Computed values

According to PET-OMat-S (machine-learned potential), HfMn2Nb (space group P4/mmm) has a unit cell volume (Z = 1) of 60.31 Å³. According to PBE+D3(BJ), rocksalt SSr has a cell volume of 214.2 Å³, a number of atoms in the cell of 8 and a volume per atom of 26.77 Å³. According to PBEsol, GeLi2S4Zn (space group C2) has a conventional cell volume of 314.5 Å³, a number of formula units Z of 2 and a volume per atom of 19.66 Å³. At the PBEsol level, Cu2SeTe (space group P-6m2) shows a unit cell volume of 72.18 Å³, a number of formula units Z of 1 and a volume per atom of 18.05 Å³. At the PET-MAD-S 1.6 (machine-learned potential) level, Ca3STe2 (space group I4/mmm) shows a unit-cell volume (12 atoms) of 353.5 Å³. At the PBEsol level, CoCu (space group Pm-3m) shows a unit cell volume (Z = 1) of 21.73 Å³ and a volume per atom of 10.87 Å³. According to r2SCAN, CsF3Sr (space group R-3c) has a unit cell volume (hexagonal axes) of 643.5 Å³ and a number of formula units Z of 6. According to mBEEF, Au5Os (space group Cmmm) has a unit cell volume of 195.3 Å³ and a number of atoms in the cell of 12. At the PBEsol level, BCuPt2 (space group Imma) shows a volume of the conventional unit cell of 199.0 Å³ and a number of atoms in the cell of 16. At the PBEsol level, IrSb (space group P63/mmc) shows a unit cell volume (Z = 2) of 77.20 Å³ and a volume per atom of 19.30 Å³. At the r2SCAN level, YNi3As2 (space group C2/m) shows a cell volume (36 atoms) of 529.2 Å³. According to r2SCAN+rVV10, BaGeIrSr (space group R3m) has a cell volume V (hexagonal axes, Z = 3) of 413.5 Å³ and a volume per atom of 34.46 Å³.